Compound, Space group, Theory, AFQMC atomization energy per atom [eV atom⁻¹], Proportion of the cohesion energy arising from correlation effects [%]
CaBe2As2, P-3m1, AFQMC on cohesion (with the RPA's size correction), 3.69, 37
MgGaAlTe4, I-4, AFQMC on cohesion (with the RPA's size correction), 3.17, 42.1